Computed values

Within DD-RSH-CAM with spin-orbit coupling, Sr3Sc(BO3)3 [R-3, No. 148] is found to have a computed excess of the least direct gap over the band gap by DD-RSH-CAM of 0.07 eV. La2CdO4 [Pnma, No. 62] was studied in DD-RSH-CAM with spin-orbit coupling, where its computed excess of the least direct gap over the band gap by DD-RSH-CAM equals 0.04 eV. Within DD-RSH-CAM with spin-orbit coupling, YHfF7 [P21, No. 4] is found to have a computed excess of the least direct gap over the band gap by DD-RSH-CAM of 0.02 eV. Si2AsH4 [Fddd, No. 70] was studied in DD-RSH-CAM with spin-orbit coupling, where its computed excess of the least direct gap over the band gap by DD-RSH-CAM equals 0.00 eV. Within DD-RSH-CAM with spin-orbit coupling, AlSb2Te2BrCl4 [C2/c, No. 15] is found to have a computed excess of the least direct gap over the band gap by DD-RSH-CAM of 0.00 eV. Ca2Bi2O5 [P-1] was studied in DD-RSH-CAM with spin-orbit coupling, where its computed excess of the least direct gap over the band gap by DD-RSH-CAM equals 0.10 eV. Within DD-RSH-CAM, zinc-blende AlP is found to have a computed excess of the least direct gap over the band gap by DD-RSH-CAM of 1.87 eV. Within DD-RSH-CAM with spin-orbit coupling, NaIO3 [R3c, No. 161] is found to have a computed excess of the least direct gap over the band gap by DD-RSH-CAM of 0.00 eV.